First-principles data

NaCl-type LaTe, at 1.5 GPa by DFT (r2SCAN) -> electron mean free path at room temperature 5.299 nm
Be in P63/mmc by DFT (PBEsol) -> electron mean free path at room temperature 60.91 nm